At the PET-MAD-S 1.6 (machine-learned potential) level, CdSc2In (C2/m) shows a unit cell volume (Z = 2) of 176.4 Å³ and a volume per atom of 22.05 Å³.

At the r2SCAN+rVV10 level, Al3PAs2 (P3m1) shows a unit cell volume of 131.6 Å³, a number of atoms in the cell of 6 and a volume per atom of 21.94 Å³.

At the SevenNet-l3i5+D3(BJ) (machine-learned potential) level, NaAlTiSe4 (I-4) shows a unit cell volume (14 atoms) of 381.4 Å³.

At the GGA-PBE level, Cs2UO4 (I4/mmm) shows a unit cell volume (14 atoms) of 301.1 Å³.

According to HSEsol, Rb3SbSe3 (P2_13) has a unit cell volume (28 atoms) of 1034 Å³.

According to r²SCAN, YNiSi (Pnma) has a unit cell volume (12 atoms) of 203.5 Å³ and a volume per atom of 16.96 Å³.

According to r²SCAN, 2H-AgAlO2 has a unit cell volume (8 atoms) of 88.08 Å³.

At the mBEEF level, LiTiIrSi (F-43m) shows a unit cell volume of 206.5 Å³ and a number of atoms in the cell of 16.